Simulation summary

WC-type NNb (space group P-6m2) by PBEsol → unit cell volume 21.28 Å³, number of formula units Z 1, volume per atom 10.64 Å³
CsGaTe2 (space group Ama2) by HSE06 (remark: doubtful: two programs disagree under PBEsol) → unit cell volume 774.3 Å³, number of atoms in the cell 16
Hf3NbCN3 (space group P4/mmm) by MACE-MPA-0 (machine-learned potential) → unit cell volume 92.97 Å³, number of formula units Z 1
K3NbO8 (space group I-42m) by vdW-DF-cx → unit cell volume 362.4 Å³, number of atoms in the cell 24
HfGeN2 (space group P4/mmm) by r²SCAN+rVV10 → unit cell volume (4 atoms) 46.64 Å³
GaO2V (space group R-3m) by r²SCAN → unit cell volume (hexagonal axes) 134.8 Å³, number of formula units Z 3
CsNa2PS4 (space group Pmn2_1) by r²SCAN+rVV10 → unit cell volume 411.0 Å³, number of formula units Z 2
AgBaSn (space group P4/nmm) by r²SCAN+SOC → unit cell volume (6 atoms) 190.3 Å³
MgN2Sn (space group I4_1/amd) by PET-OMat-S (machine-learned potential) → unit cell volume (Z = 4) 184.3 Å³
triclinic CuO4W by PBE0 → unit cell volume 136.3 Å³, number of atoms in the cell 12
In2Si (space group Fm-3m) by vdW-DF-cx → unit cell volume (Z = 4) 304.8 Å³
Be6S2Se5Zn (space group R3m) by PET-OMAD-S (machine-learned potential) → unit cell volume (hexagonal axes) 707.3 Å³, number of formula units Z 3
AcBr6CaNa (space group P-31c) by r²SCAN+rVV10 → unit cell volume (Z = 2) 621.4 Å³, volume per atom 34.52 Å³
Ta2Ti (space group I4/mmm) by BEEF-vdW → unit cell volume 107.5 Å³, number of atoms in the cell 6
Cu2GeTe3 (space group Imm2) by HSE06 → unit cell volume 325.3 Å³, number of formula units Z 2
PtSn4 (space group Ccce) by r²SCAN → unit cell volume (Z = 4) 479.0 Å³